Calculated properties

We ran r²SCAN on Fe2 Ir1 W1 [P4/mmm, no. 123] and found that its theoretical E<sub>g</sub> (with SOC) is 0.00 eV.

When hexagonal PtSb(10-11) deposited on fcc Cu(111) is calculated with r²SCAN+rVV10, the work of separation is 2.40 J/m2, the minimum atom–atom distance between film and substrate is 2.41 Å and the Φ(PtSb) − Φ(Cu) is 0.0789 eV.

When CuC<sub>3</sub>N<sub>3</sub>H<sub>4</sub>Cl [P-1, no. 2] is calculated with r²SCAN+rVV10, the C44 is 9.9 GPa, the C55 is 31.5 GPa, the C66 is 13.8 GPa, the C14 is 5.6 GPa, the C15 is 41.4 GPa and the C16 is 10.6 GPa.

When ordered PtNiGe<sub>0.5</sub>Si<sub>0.5</sub> [P4mm, no. 99] is calculated with HSE06, the theoretical E<sub>gap</sub> is 0.00 eV.

We ran r²SCAN on In1 Pd2 Th2 [P4/mbm, no. 127] and found that its optical absorption per unit volume of a small spherical particle in water between 400 and 700 nm is 17 μm²/μm³ and its optical absorption per unit volume of a small spherical particle in water between 700 and 1350 nm is 5.1 μm²/μm³.

When CuBe3BS5 [P1] (temperature: 300) is calculated with Boltzmann equation in PET-MAD, on a structure that the potential relaxed and DFT didn't, the average κ<sub>L</sub> at 300 K (MLIP, BTE) is 16.03 W/(m K), the largest principal value of the lattice thermal conductivity tensor at 300 K (machine learning interatomic potential, phonon BTE) is 17.55 W/(m K), the lowest directional lattice thermal conductivity at 300 K from the Boltzmann transport equation with a machine-learning interatomic potential is 14.86 W/(m K), the MLIP-based Boltzmann-transport lattice thermal conductivity anisotropy (highest/lowest direction) at 300 K is 1.18, the isotopically pure mean κ<sub>L</sub> at 300 K (MLIP, BTE) is 16.25 W/(m K) and the average fractional linewidth Γ/ω at T = 300 K from the phonon BTE with an ML potential is 0.84 %.

We ran PBEsol+DMFT on Fe3 Sn2 [R-3m, no. 166] and found that its largest persistent d-electron local moment in the paramagnet is 1.488 μ_B, its largest unscreened (instantaneous) d-shell local moment is 2.168 μ_B and its quasiparticle mass renormalization is 3.638.

When β-Al0.25In0.25Ga1.5O3/β-Al0.75In0.5Ga0.75O3 on β-Al0.25In0.25Ga1.5O3(001) is calculated with a dielectric-dependent hybrid+SOC (remark: this method failed a lab check: barrier for holes), the E<sub>v</sub>(β-Al<sub>0.25</sub>In<sub>0.25</sub>Ga<sub>1.5</sub>O<sub>3</sub>) - E<sub>v</sub>(β-Al<sub>0.75</sub>In<sub>0.5</sub>Ga<sub>0.75</sub>O<sub>3</sub>) is -0.0486 eV.

We ran r²SCAN+rVV10 with HSE06 band edges on P4/nmm BaZrN2(001) on I4mm Pb2ZrTiO6(110) [perovskite (100)] and found that its E<sub>v</sub>(BaZrN<sub>2</sub>) - E<sub>v</sub>(Pb<sub>2</sub>ZrTiO<sub>6</sub>) is 0.72 eV.

We ran HSE06 on a (11-20) slab of ordered Ga<sub>0.4</sub>Al<sub>0.6</sub>P<sub>0.2</sub>As<sub>0.8</sub> [R3m, no. 160] (8.0 Å film) and found that its theoretical E<sub>gap</sub> is 1.78 eV.

We ran r²SCAN on Ag1 Ni3 Sb4 Sr2 [P-4m2, no. 115] and found that its imaginary part of the dielectric constant due to interband transitions at 3 eV is 10 and its imaginary part of the dielectric constant due to interband transitions at 5 eV is 8.0.

We ran r²SCAN+rVV10 with HSE06 band edges on orthorhombic RbO(001)/orthorhombic PdSe<sub>2</sub>(001) and found that its E<sub>v</sub>(RbO) - E<sub>v</sub>(PdSe<sub>2</sub>) is -0.47 eV.

We ran r²SCAN+SOC on conduction-band electrons in F6 Pt1 Zn1 [R-3, no. 148] and found that its absolute Seebeck coefficient S(T = 300 K) at doping level N = 1e+18 cm⁻³ is -722 μV/K, its absolute Seebeck coefficient S(T = 300 K) at doping level N = 1e+19 cm⁻³ is -524 μV/K, its absolute Seebeck coefficient S(T = 300 K) at doping level N = 1e+20 cm⁻³ is -327 μV/K and its absolute Seebeck coefficient S(T = 300 K) at doping level N = 1e+21 cm⁻³ is -143 μV/K.

We ran r²SCAN+rVV10 on ordered Mg<sub>0.75</sub>Hg<sub>0.25</sub>Se [P-43m, no. 215] and found that its upper limit of the phonon spectrum is 329 1/cm, its highest zone-center longitudinal optical phonon frequency is 329 1/cm, its mean phonon frequency is 170 1/cm, its Θ<sub>D</sub> from the first moment of the phonon DOS is 326 K, its widest phononic band gap is 89 1/cm and its vibrational energy at 0 K is 31.6 meV/atom.

When α-TiNI [Pmmn] is calculated with r²SCAN+SOC (remark: The undoped crystal's own electrons and holes change the coefficient by 10 μV/K or more up to 10¹⁹ per cm³ at 300 K, up to 10²⁰ at 600 K and up to 10²⁰ at 900 K, and the second set's often at heavier doping and lower temperature too. Those values, of which some even have their sign reversed, hang on the gap, and on giving electrons and holes the same relaxation time. r2SCAN usually makes a gap too narrow. HSE06 gives these bands a gap of 0.47 eV), the 300 K conductivity-to-relaxation-time ratio (undoped) is 1.1 ×10¹⁸ per Ω m s, the 600 K conductivity-to-relaxation-time ratio (undoped) is 2.9 ×10¹⁸ per Ω m s and the 900 K conductivity-to-relaxation-time ratio (undoped) is 5.5 ×10¹⁸ per Ω m s.

We ran PBEsol on the (101) surface of CaTaIr [P4/nmm] (15.0 Å film) and found that its DOS near E<sub>F</sub> (about ±0.2 eV) is 0.833 states/eV per atom.

When RbC<sub>8</sub> (rubidium graphite) [Fddd, no. 70] is calculated with HSE06+SOC, the intrinsic thermopower at 300 K with a scattering rate proportional to the density of states is 6 μV/K and the intrinsic thermopower at 600 K with a scattering rate proportional to the density of states is 2 μV/K.

We ran r²SCAN+rVV10 on Mo2 S1 Se2 Te3 W1 [Cm, no. 8] (+1.5% biaxial strain in the (001) plane) and found that its distance from molybdenum to the furthest atom in its first coordination sphere is 2.732 Å and its out-of-plane strain normal to (001) is -1.064 %.

When BaSrMg2F8 [I-4] is calculated with r²SCAN, the CBM effective mass is 0.54 m₀.

We ran r²SCAN on CaPO3 [P21/c] and found that its mean Bader atomic volume of calcium is 12.7 Å3, its mean Bader atomic volume of phosphorus is 5.5 Å3 and its mean Bader atomic volume of oxygen is 18.9 Å3.

When Ag1 Li1 Te1 [Cmme, no. 67] is calculated with PBEsol, the m<sub>h</sub>* (harmonic average over directions) is 0.490 m₀.

When I1 K2 Ni1 O6 [C2/m, no. 12] is calculated with r²SCAN, the magnetic moment per atom is 0.00 μB/atom.

When PdCrTeO6 [P42nm] is calculated with r²SCAN, the absolute local spin moment on Cr including SOC is 2.36 μ_B and the net μ<sub>spin</sub> (SOC) is 0.75 μB per formula unit.

We ran r²SCAN on Sr<sub>2</sub>V<sub>2</sub>O<sub>7</sub> (strontium pyrovanadate) [C2/m, no. 12] (at 300 K) and found that its wavenumber below which vibrational modes carry 90% of the heat current is 176 1/cm.